Calculated properties

r²SCAN+D3(BJ) run on Pd2PtNiS8 [C2/m] finished: unit cell volume = 452.8 Å³, number of formula units Z = 2, volume per atom = 18.87 Å³
r2SCAN run on Lu3Ni6Si2 [Im-3m] finished: cell volume (44 atoms) = 634.0 Å³
r2SCAN run on La4InSnN [Cmcm] finished: volume of the unit cell = 857.4 Å³, number of formula units Z = 4
HSE06 run on BaAuP [P6_3/mmc] finished: volume of the conventional unit cell = 153.7 Å³, number of atoms in the cell = 6
HSE06 run on LaScNb2Si2 [Ima2] finished: cell volume V (48 atoms) = 1007 Å³
r2SCAN run on NaLa2AlS5 [Cmc21] finished: cell volume V (Z = 4) = 812.9 Å³
HSE06 run on K2NiF4-type Ca2SiO4 [I4/mmm] finished: conventional cell volume (14 atoms) = 148.4 Å³
PBEsol run on GdZnSi [P-6m2] finished: cell volume V = 58.25 Å³, number of atoms in the cell = 3, volume per atom = 19.42 Å³